DFT results

junction between AlAsSb (Sb fraction 0.875) and Al₀.₅₆₂₅Ga₀.₄₃₇₅As₀.₁₂₅Sb₀.₈₇₅ grown on In₀.₀₆₂₅Al₀.₉₃₇₅Sb(001) by HSE06 + spin-orbit coupling -> ΔEc (second layer relative to the first layer) -0.063 eV, ΔEv (first layer relative to the second layer) -0.222 eV, theoretical energy gap of the first layer 1.379 eV, theoretical energy gap of the second layer 1.093 eV
junction between β-Al₀.₇₅In₀.₂₅GaO₃ and β-AlGaO₃ grown on β-Al₀.₇₅In₀.₂₅GaO₃(2̄01) by a dielectric-dependent hybrid + spin-orbit coupling -> ΔEc (second layer relative to the first layer) 0.286 eV, theoretical energy gap of the first layer 5.516 eV, theoretical energy gap of the second layer 6.030 eV